Computed values

When Cs2EuBr4 (I4/mmm) is calculated with DFT-HSE06, the calculated smallest direct gap is 2.98 eV.